DFT results

tetragonal MgSiAs2(101)/tetragonal AgInS2(101) interface, fit 2 by r²SCAN+rVV10 with HSE06 band edges (remark: this method missed its lab check) => VBM of MgSiAs2 relative to AgInS2 0.00 eV, CBM of MgSiAs2 relative to AgInS2 0.30 eV